Computed values

Compound & Space group & Case & Functional & Energy relative to the Immm order [meV/atom] \\
\hline
Ba$_2$SrO$_3$ & Immm, orthorhombic & ordered variant in Imm2 & DFT-r2SCAN & -0.001 \\